First-principles data

Cu2SiTe3 (Cc), temperature: 300 by r2SCAN meta-GGA → max. principal κL (300 K, BTE, r2SCAN) 6.37 W/mK, isotopically pure average lattice thermal conductivity at 300 K (r2SCAN, BTE) 6.25 W/mK, four-phonon contribution to the total scattering rate of heat-carrying phonons at 300 K (BTE, r2SCAN) 12.2 %, mean free path above which phonons carry half of the heat at 300 K (Boltzmann transport, r²SCAN) 120.3 nm, κ_lat along the a axis at 300 K from the phonon Boltzmann equation in r2SCAN 6.37 W/mK, κph(300 K) parallel to b from the Peierls–Boltzmann equation at the r²SCAN level 6.07 W/mK
Cu2ZnSnSeS3 (Cm) by r2SCAN meta-GGA → max. principal κL (300 K, BTE, r2SCAN) 9.04 W/mK
RaTe3 (P-421m), temperature: 300 by r2SCAN+rVV10 → max. principal κL (300 K, BTE, r2SCAN) 0.89 W/mK, isotopically pure average lattice thermal conductivity at 300 K (r2SCAN, BTE) 0.82 W/mK, four-phonon contribution to the total scattering rate of heat-carrying phonons at 300 K (BTE, r2SCAN) 7.5 %, mean free path above which phonons carry half of the heat at 300 K (Boltzmann transport, r²SCAN) 12.7 nm, κ_lat along the a axis at 300 K from the phonon Boltzmann equation in r2SCAN 0.78 W/mK, κph(300 K) parallel to b from the Peierls–Boltzmann equation at the r²SCAN level 0.78 W/mK
Sr2PCl (R-3m) by r2SCAN+rVV10 → max. principal κL (300 K, BTE, r2SCAN) 3.32 W/mK
BeGa2GeN4 (Pc) by r2SCAN meta-GGA → max. principal κL (300 K, BTE, r2SCAN) 70.24 W/mK, κL(isotopically pure)/κL(natural) − 1 (r2SCAN, 300 K) 11.5 %
Li2CdGeS4 (Pmn21) by r2SCAN+rVV10 → max. principal κL (300 K, BTE, r2SCAN) 6.16 W/mK
BeGeSbP (Cc) by r2SCAN meta-GGA → max. principal κL (300 K, BTE, r2SCAN) 33.76 W/mK
CaAs2O6 (P-31m) by r2SCAN meta-GGA → max. principal κL (300 K, BTE, r2SCAN) 21.72 W/mK
Zn2SeS (P3m1) by r2SCAN+rVV10 → max. principal κL (300 K, BTE, r2SCAN) 18.64 W/mK
Sr3Si2As4 (C2/c) by r2SCAN meta-GGA → max. principal κL (300 K, BTE, r2SCAN) 3.83 W/mK
SiPN3 (P21) by r2SCAN meta-GGA → max. principal κL (300 K, BTE, r2SCAN) 118.31 W/mK